Computed values

Q: What does PBEsol give for trigonal RhCaO₆Cl (P312)?
A: The Debye temperature from elastic constants is 533.8 K.

Q: What does r2SCAN give for CdMg2S2Se (R3m)?
A: The Debye temperature from elastic constants is 268.3 K.

Q: What does PBEsol give for TlGaCl2F4 (C2/m)?
A: The Debye temperature from elastic constants is 252.6 K.